Formula	Symmetry	System	Method	Remark	Result
cubic Fr2LiLaI6	Fm-3m, no. 225	-	r²SCAN+rVV10	-	DOS effective mass md* of the conduction band 26 mₑ; effective density of states at the conduction band edge at 300 K 3.3e+21 cm^-3; energy difference between the first and second conduction bands 0.03 eV; hole mass 1.2 mₑ; hole DOS effective mass 5.2 mₑ; hole effective density of states (Nv) at 300 K 3e+20 cm^-3
monoclinic NiVTe4	P2/m, no. 10	-	r²SCAN+rVV10	-	energy of exfoliation 29.3 meV/Å²; E_exfol/atom 124 meV atom⁻¹; exfoliation energy without layer relaxation 36.7 meV/Å²; N(EF) of the monolayer 0.53 per eV per atom; monolayer WF 5.10 eV
monoclinic K2Be2O3	P21/c, no. 14	-	r²SCAN	-	DOS effective mass md* of the conduction band 0.50 mₑ; effective density of states at the conduction band edge at 300 K 8.9e+18 cm^-3; energy difference between the first and second conduction bands 1.46 eV; hole mass 2.3 mₑ; hole DOS effective mass 2.6 mₑ; hole effective density of states (Nv) at 300 K 1.1e+20 cm^-3
Dy2Be2GeO7	P-421m	at 600 K	r²SCAN	-	100 × F_cubic/F_harmonic at classical thermal displacements 21; four-phonon percentage of the total scattering rate of heat-carrying phonons 13; tunnelling contribution as a percentage of thermal conductivity 23
monoclinic ordered Mg0.5Zn0.5SO4	P21/c, no. 14	hole carriers	HSE06+SOC	-	Seebeck coefficient (1e+18 cm⁻³ doping, 300 K) 742 μV K⁻¹; Seebeck coefficient (1e+19 cm⁻³ doping, 300 K) 544 μV K⁻¹; Seebeck coefficient (1e+20 cm⁻³ doping, 300 K) 349 μV K⁻¹; Seebeck coefficient (1e+21 cm⁻³ doping, 300 K) 171 μV K⁻¹
tetragonal Ba2Ag3In4Sn	P-4m2, no. 115	-	r²SCAN	-	cell volume per atom 27.6 Å3/atom
monoclinic Nb6VW2	C2/m, no. 12	-	r²SCAN	-	density of electronic states at εF 1.10 per eV per atom
orthorhombic La4Ir3Cu	Pmm2, no. 25	-	r²SCAN	metallic, and in good metals electrons carry most of the heat	K/μ 4.03; longitudinal speed of sound 3.25 km/s; vt 1.40 km/s; average speed of sound 1.59 km/s; θD 163 K; theoretical minimum κL 0.40 W/m·K
Tl2Hg3Te4	C2/c	-	r²SCAN+rVV10	-	E_f -0.24 eV atom⁻¹
orthorhombic Zr3RhO	Cmcm, no. 63	-	r²SCAN	-	average QTAIM charge of Zr 1.31 e; average QTAIM charge of Rh -2.41 e; average QTAIM charge of O -1.52 e
cubic Ti3Pt	Pm-3n, no. 223	-	r²SCAN	-	E_f -0.69 eV atom⁻¹
Rb2Pu3S6	C2/m	-	r²SCAN+rVV10	-	saturation magnetic polarisation Js 0.49 T
monoclinic ordered Ba2.5Sr0.5Bi2	C2/m, no. 12	-	r²SCAN+rVV10	-	N(EF) with SOC 0.09 per eV per atom
monoclinic Na2YPuO4	P2/m, no. 10	-	r²SCAN	-	separation of the two highest valence bands in the VBM spin channel 0.00 eV
Mg2Mn3CrS8	C2/m	-	r²SCAN	-	m(Cr) -2.70 Bohr magnetons
Bi2WO6	Pca21	electrons	HSE06+SOC	-	Seebeck coefficient (1e+18 cm⁻³ doping, 300 K) -534 μV K⁻¹; Seebeck coefficient (1e+19 cm⁻³ doping, 300 K) -337 μV K⁻¹; Seebeck coefficient (1e+20 cm⁻³ doping, 300 K) -154 μV K⁻¹; Seebeck coefficient (1e+21 cm⁻³ doping, 300 K) -35 μV K⁻¹
hexagonal Nb4InC2As	P-6m2, no. 187	-	r²SCAN	-	intermediate principal plasma energy normalized to the largest 1; total solar absorptance of a smooth, flat surface 46 %; visible light transmission (VLT) at 200 nm film thickness 0.00 %; −ε1/ε2 at 555 nm 0.00; reflectance (555 nm) 51 %; reflectance difference between polarizations at 555 nm 7 points
monoclinic NbMo5	P2/m, no. 10	-	r²SCAN	-	unit cell dimension a 4.490 Å; length of lattice vector b 4.487 Å; c-axis lattice parameter 5.257 Å; mass density 9.918 g/cm^3; mean nearest-neighbour distance 2.737 Å; average distance from Nb to its 8 nearest neighbors 2.758 Å
tetragonal Ti2V2Pd	I4/mmm, no. 139	-	r²SCAN	-	density of electronic states at εF 0.89 per eV per atom
FeNiP6	C2/m	-	r²SCAN	metallic, and in good metals electrons carry most of the heat	K/μ 1.25; longitudinal speed of sound 8.47 km/s; vt 5.26 km/s; average speed of sound 5.80 km/s; θD 709 K; theoretical minimum κL 1.8 W/m·K
triclinic CaSb2F12	P-1, no. 2	-	r²SCAN and r²SCAN+rVV10	-	frequency of the highest polar LO mode 721 cm⁻¹
Cs3In2I5	C2/m	-	r²SCAN	-	hole effective mass (harmonic mean over directions) 2.035 mₑ
orthorhombic Y3AlS6	Cmc21, no. 36	-	r²SCAN	-	second-order elastic constant C44 25.3 GPa; second-order elastic constant C55 27.1 GPa; second-order elastic constant C66 24.8 GPa
tetragonal TiNiIn5	P4/mmm, no. 123	-	HSE	-	cell volume per atom 20.3 Å3/atom